{"compound": "dysprosium oxide (Dy2O3)", "space_group": "R-3m, no. 166", "method": "r2SCAN meta-GGA", "density [g/cm³]": 9.20, "energy above competing phases [meV/atom]": 78, "expt.": "Dy2O3 (bcc, Ia-3): density 8.15 g/cm³"}